First-principles data

Rb2TiBr4Cl2 (I4/mmm)
functional: PET-OMat-S (machine-learned potential)
cell volume per atom: 33.5 Å³/atom

marcasite-type MnSb2
functional: DFT (r2SCAN)
cell volume per atom: 24.3 Å³/atom

In2Ga4Si3O15 (P2_1/m)
functional: HSEsol
cell volume per atom: 12.4 Å³/atom

TiTe5 (Cmcm)
functional: r2SCAN+D4
cell volume per atom: 32.3 Å³/atom